Simulation summary

In4GeSb2Te [I-42m, No. 121], for T = 300 K
functional: r²SCAN+rVV10
median free path ℓ of the phonons that carry heat: 140 nm
median vg (heat carriers): 1.8 km s⁻¹
median lifetime of heat-carrying phonons: 75 ps

CoMnSc2O6 [P21/c, No. 14], for T = 300 K
functional: r²SCAN+U
cubic anharmonic force as a percentage of the harmonic force at classical thermal displacements: 14
percentage contribution of four-phonon processes to the scattering of heat-carrying phonons: 13
100 × κC/(κP + κC): 19

Y2Mg3Fe2 [Cmmm, No. 65]
functional: r2SCAN
unscreened plasma frequency: 3.23 eV
vF,rms: 3.85 ×10⁵ m/s
product of resistivity and mean free path: 20.2 ×10⁻¹⁶ Ω m²
lowest plasma frequency ωp: 2.03 eV
plasma frequency along the direction where it is highest: 3.84 eV
product of bulk resistivity and mean free path (ρ0λ) along the optimal axis: 14.3 ×10⁻¹⁶ Ω m²

V2Ni3Rh3 [Pmmm, No. 47]
functional: r2SCAN
unscreened plasma frequency: 3.34 eV
vF,rms: 2.64 ×10⁵ m/s
product of resistivity and mean free path: 14.3 ×10⁻¹⁶ Ω m²
lowest plasma frequency ωp: 2.80 eV
plasma frequency along the direction where it is highest: 3.70 eV
product of bulk resistivity and mean free path (ρ0λ) along the optimal axis: 12.1 ×10⁻¹⁶ Ω m²

SiC, interstitial oxygen (O_i) diffusion, 4H, -2 charge state
functional: r2SCAN
remark: this method missed its lab check
migration energy within the (0 0 1) plane: 2.98 eV

Sr3Pt2In3 [C2/m, No. 12]
functional: r2SCAN
C46: -1.3 GPa

HfZrS4 [P2/m, No. 10], -1% uniaxial strain parallel to [010]
functional: rVV10
minimum optical phonon frequency ω_min at the Γ point (imaginary modes negative): 21.01 cm-1

ScNiIr [Imma, No. 74]
functional: r2SCAN
unscreened plasma frequency: 3.90 eV
vF,rms: 3.16 ×10⁵ m/s
product of resistivity and mean free path: 11.2 ×10⁻¹⁶ Ω m²
lowest plasma frequency ωp: 3.79 eV
plasma frequency along the direction where it is highest: 4.05 eV
product of bulk resistivity and mean free path (ρ0λ) along the optimal axis: 10.3 ×10⁻¹⁶ Ω m²

TaPdP2 [Pnma, No. 62]
functional: r2SCAN
real relative permittivity (n² − k²) at 633 nm: 1.2
ε″(633 nm): 21

ZrNiGe2 [P4/nmm, No. 129]
functional: PET-OMat-S (machine-learned potential)
B0: 115 GPa

Sr2TeF2 [I4/mmm, No. 139], for T = 600 K
functional: r2SCAN
cubic anharmonic force as a percentage of the harmonic force at classical thermal displacements: 27
percentage contribution of four-phonon processes to the scattering of heat-carrying phonons: 18
100 × κC/(κP + κC): 8

Ba3SrBi6Se13 [P21/m, No. 11]
functional: r²SCAN+rVV10
mean atomic volume: 30.2 Å3/atom